First-principles data

When BaMgSi in P4/nmm is calculated with r2SCAN meta-GGA, the −Re(ε)/Im(ε) at a wavelength of 800 nm is 0.00, the reflectivity at 800 nm is 43 %, the visible light transmittance of a film 10 nm thick is 21 % and the reflectance difference between polarizations at 800 nm is 1 points.